{"formula": "Ag₂Br₈Pd", "sg": "C2/m", "xc": "r2SCAN+rVV10", "effective mass of electrons [m_0]": 1.70}
{"formula": "Al₃Hf₃NiPt₂", "sg": "P31m", "case": "neutral Ni antisite on the Pt site (NiPt), supercell of 27 atoms", "xc": "r2SCAN-L", "density of states N(E) averaged over approximately EF ± 0.4 eV [states/eV per atom]": 0.370}
{"formula": "Bi₄O₁₁Ru₂", "sg": "P1̄", "xc": "r2SCAN meta-GGA", "second-order elastic constant C24 [GPa]": 2.2, "second-order elastic constant C25 [GPa]": -11.5, "second-order elastic constant C26 [GPa]": -0.1, "second-order elastic constant C34 [GPa]": -0.2, "second-order elastic constant C35 [GPa]": -19.2, "second-order elastic constant C36 [GPa]": -1.0}
{"formula": "CrGeNaS₃", "sg": "P2₁/m", "xc": "r2SCAN+rVV10", "Cr quadrupolar coupling constant CQ (absolute value) [MHz]": 1.56, "maximum chromium nuclear quadrupole resonance (NQR) frequency [MHz]": 0.812, "EFG Vzz (Ge) [×10²¹ V/m²]": -10.3, "germanium electric field gradient (EFG) asymmetry parameter": 0.10, "Ge quadrupolar coupling constant CQ (absolute value) [MHz]": 48.9, "maximum germanium nuclear quadrupole resonance (NQR) frequency [MHz]": 8.14}
{"formula": "Al₃Ir₄KSn", "sg": "P4/nmm", "xc": "r2SCAN+rVV10", "E_f [eV atom⁻¹]": -0.73}
{"formula": "Pt₃V(0001)", "sg": "P6₃/mmc", "case": "film thickness 8.9 Å", "xc": "HSE06 hybrid DFT", "calculated E_gap [eV]": 0.00}
{"formula": "MgSe₂Sn", "sg": "R3̄m", "xc": "HSE06 hybrid DFT", "calculated lowest direct band-gap energy E_dir [eV]": 0.938}
{"formula": "LaO₆Y₃", "sg": "C2", "case": "positive charge carriers (holes)", "xc": "HSE06 + SOC", "remark": "The holes are so heavy that they may hop rather than move in bands, which the calculation assumes", "Seebeck coefficient at room temperature and a carrier concentration of 1e+18 cm⁻³ [μV K⁻¹]": 695, "Seebeck coefficient at room temperature and a carrier concentration of 1e+19 cm⁻³ [μV K⁻¹]": 496, "Seebeck coefficient at room temperature and a carrier concentration of 1e+20 cm⁻³ [μV K⁻¹]": 299, "Seebeck coefficient at room temperature and a carrier concentration of 1e+21 cm⁻³ [μV K⁻¹]": 109}
{"formula": "glassy GeTeSe (atomic ratio Ge:Te:Se = 13:60:27)", "xc": "r2SCAN with HSE06's shift", "remark": "a learned potential made the glass", "real part of the refractive index at 1550 nm": 3.901}
{"formula": "NiV2(PO4)3", "sg": "P-1", "xc": "r2SCAN+U", "atomic volume [A^3/atom]": 11.8}
{"formula": "InGa2BSb4", "sg": "Pm", "case": "+3% biaxial strain in the (001) plane, other dimensions held", "xc": "DFT (PBEsol)", "energy relative to the unstrained structure [meV/atom]": 18.20, "direction-averaged in-plane stress σip (positive for tension) [GPa]": 3.359}
{"formula": "AcAlLi₂S₄", "sg": "Ama2", "xc": "r2SCAN meta-GGA", "ρ_calc [g/cm³]": 3.81, "decomposition energy (negative if stable) [meV/atom]": 28, "E_coh per atom [eV atom⁻¹]": 4.55}
{"formula": "Ge₃La₂Zn₆", "sg": "P6̄2m", "case": "In-on-Zn substitution (InZn) (7-fold site), substituted fraction x = 1/18", "xc": "AM05", "density of states N(E) averaged over approximately EF ± 0.4 eV [states/eV per atom]": 0.238}
{"formula": "Cu₂KPaSe₄", "sg": "C2/m", "xc": "an optimally tuned hybrid with spin-orbit coupling", "calculated E_gap [eV]": 1.86}
{"formula": "Ru₃Si₂Th", "sg": "P6/mmm", "xc": "r2SCAN meta-GGA", "atomic volume [A^3/atom]": 16.4}
{"formula": "AlCdGaTe₄", "sg": "I4̄", "xc": "r2SCAN + SOC", "valence-band spin-orbit splitting ΔSO [eV]": 0.82, "spin splitting ΔEVB [meV]": 0.00, "conduction-band spin splitting [meV]": 0.00, "k-linear conduction-band spin-splitting coefficient [eV Å]": 0.16}
{"formula": "RbBaRhH6", "sg": "F-43m", "xc": "r2SCAN meta-GGA", "mean Rb Bader volume [Å³]": 25.4, "mean Ba Bader volume [Å³]": 28.5, "mean Rh Bader volume [Å³]": 17.3, "mean H Bader volume [Å³]": 10.6}
{"formula": "BaClSb", "sg": "P2₁/m", "xc": "r2SCAN+rVV10", "atomic volume [A^3/atom]": 31.6}
{"formula": "OVZr₃", "sg": "Cmcm", "case": "ferromagnetic (001) planes stacked antiferromagnetically", "xc": "HSE06 hybrid DFT", "maximum atom-resolved spin moment [μB]": 2.207}
{"formula": "TlYP2Se6", "sg": "P21", "xc": "r2SCAN meta-GGA", "lattice contribution to the thermal conductivity along a at room temperature (Boltzmann transport, r2SCAN functional) [W/m-K]": 0.60, "phonon thermal conductivity along b at room temperature from r²SCAN Boltzmann transport calculations [W/m-K]": 0.63, "c-axis lattice thermal conductivity at room temperature from the Boltzmann transport equation with r2SCAN [W/m-K]": 0.32, "phonon mean free path at which the normalized cumulative κL reaches 0.5 (BTE with r2SCAN, T = 300 K) [nm]": 21.7, "isotopically pure average lattice thermal conductivity at room temperature (r2SCAN, BTE) [W/m-K]": 0.52, "Γ_4ph/Γ_total of heat-carrying phonons at room temperature (r2SCAN, BTE) [%]": 16.7}
{"formula": "CuAlSSe", "sg": "I-42d", "case": "random alloy", "xc": "r2SCAN meta-GGA", "E_f [eV atom⁻¹]": -0.85}
{"formula": "Br₇Pb₃Rb", "sg": "C2/m", "xc": "r2SCAN+rVV10", "EFG Vzz (Rb) [×10²¹ V/m²]": -4.31, "rubidium electric field gradient (EFG) asymmetry parameter": 0.12, "Rb quadrupolar coupling constant CQ (absolute value) [MHz]": 13.9, "maximum rubidium nuclear quadrupole resonance (NQR) frequency [MHz]": 6.97}
{"formula": "melt-quenched amorphous NiIrP (atomic ratio Ni:Ir:P = 63:28:9)", "xc": "r2SCAN meta-GGA", "remark": "a learned potential made the glass; some cells are partly ordered; this method failed its lab check", "thermal conductivity (electronic + lattice) at room temperature [W/m-K]": 8.05, "electron thermal conductivity at room temperature [W/m-K]": 7.41, "lattice thermal conductivity at room temperature [W/m-K]": 0.64}
{"formula": "F₇Na₃Th", "sg": "Cm", "xc": "r2SCAN meta-GGA", "valence-band hole effective mass at an angle of 10° to the reciprocal axis c* [m_0]": 8.7, "effective hole mass parallel to b [m_0]": 9.5, "effective mass of holes at 10° to the a-axis [m_0]": 36}
{"formula": "G-phase Al₁₆Ni₇Ti₆", "xc": "r2SCAN meta-GGA", "second-order elastic constant C11 [GPa]": 262, "second-order elastic constant C12 [GPa]": 85.1, "second-order elastic constant C44 [GPa]": 115}
{"formula": "Ag₂AuF₆Na₃", "sg": "C2/m", "case": "-0.8% isotropic strain within the (001) plane", "xc": "r2SCAN meta-GGA", "calculated lowest direct band-gap energy E_dir [eV]": 2.376}
{"formula": "BeCd₃STe₃", "sg": "R3m", "xc": "TM", "atomic volume [A^3/atom]": 28.7}
{"formula": "BrCr₂ITe₂", "sg": "Pmm2", "xc": "r2SCAN+D3(BJ)", "unit-cell parameter a [Å]": 3.828, "lattice parameter b [Å]": 5.460, "lattice parameter c [Å]": 8.068, "ρ_calc [g/cm³]": 5.574, "mean distance to the closest neighbouring atom [Å]": 2.658, "average layer spacing d_avg [Å]": 8.068}
{"formula": "GaLa₂Pd₄Sn", "sg": "P3̄m1", "xc": "r2SCAN meta-GGA", "atomic volume [A^3/atom]": 21.4}
{"formula": "K4ScNp3O12", "sg": "Im-3m", "xc": "r2SCAN shifted to the HSE06 gap", "direct contribution to the absorption coefficient at 589 nm [per μm]": 0.00, "ideal PCE at 0.5 μm absorber thickness (direct transitions only) [%]": 7.2}
{"formula": "N₂Ru(001)", "sg": "Pnnm", "case": "film thickness 6.7 Å", "xc": "DFT-LDA", "E_vac − EF [eV]": 4.39}
{"formula": "CsLa₃SnTe₃", "sg": "Pmmn", "xc": "HSE06 hybrid DFT", "calculated minimum direct band gap [eV]": 0.21}